Compound  Symmetry  Theory  Volume of the unit cell (8 atoms) [Å³]
Cd4Se3Te  Pmmm, No. 47  DFT (PBEsol)  187.9